First-principles data

- SnCa4O5 (No. 79): r2SCAN+rVV10 shear modulus 59 GPa, Young modulus 149 GPa
- SnAlHf6 (No. 123): r²SCAN shear modulus 53.2 GPa, Young modulus 138 GPa, Poisson ratio (ν) 0.30, mass density 12.1 g/cm³, bulk modulus of elasticity 115 GPa, elastic anisotropy index Aᵁ 2.5
- YGeSe (P4/nmm): r²SCAN shear modulus 47.6 GPa, Young modulus 119 GPa, Poisson ratio (ν) 0.24, mass density 5.90 g/cm³, bulk modulus of elasticity 76.6 GPa, elastic anisotropy index Aᵁ 0.45
- C6H12Br2N4NiO2 (P21/c): r2SCAN+rVV10 shear modulus 6.0 GPa, Young modulus 15.9 GPa, Poisson ratio (ν) 0.33, mass density 2.20 g/cm³, bulk modulus of elasticity 14.9 GPa, elastic anisotropy index Aᵁ 1.1
- Ba3Pb2(BO3)3Cl (C2221): r²SCAN shear modulus 24.3 GPa, Young modulus 63.5 GPa, Poisson ratio (ν) 0.31, mass density 5.74 g/cm³, bulk modulus of elasticity 54.0 GPa, elastic anisotropy index Aᵁ 0.31
- UTl2O6 (No. 60): r2SCAN+rVV10 shear modulus 27.3 GPa, Young modulus 76.2 GPa
- SnDy2S5 (No. 55): r²SCAN shear modulus 49.2 GPa, Young modulus 124 GPa, Poisson ratio (ν) 0.26, mass density 6.04 g/cm³, bulk modulus of elasticity 85.1 GPa, elastic anisotropy index Aᵁ 0.11
- Ni13Fe3 (No. 187): r²SCAN shear modulus 102 GPa, Young modulus 264 GPa
- δ-WO3: r²SCAN shear modulus 43.2 GPa, Young modulus 96.6 GPa, Poisson ratio (ν) 0.12, mass density 7.19 g/cm³, bulk modulus of elasticity 32.7 GPa, elastic anisotropy index Aᵁ 1.9; vs measured: density = 7.27 g/cm³ (triclinic, calculated from X-ray cell, X-ray powder diffraction); WO3 (P21/c): bulk modulus = 27 GPa
- TaBi2CaO8 (No. 65): r²SCAN shear modulus 69.2 GPa, Young modulus 180 GPa, Poisson ratio (ν) 0.30, mass density 7.68 g/cm³, bulk modulus of elasticity 146 GPa, elastic anisotropy index Aᵁ 1.9
- NbYCa2O6 (No. 14): r²SCAN shear modulus 81.0 GPa, Young modulus 206 GPa, Poisson ratio (ν) 0.27, mass density 4.55 g/cm³, bulk modulus of elasticity 150 GPa, elastic anisotropy index Aᵁ 0.17
- ZnMg2P2 (No. 156): r²SCAN shear modulus 34.4 GPa, Young modulus 88.9 GPa, Poisson ratio (ν) 0.29, mass density 3.19 g/cm³, bulk modulus of elasticity 69.7 GPa, elastic anisotropy index Aᵁ 1.0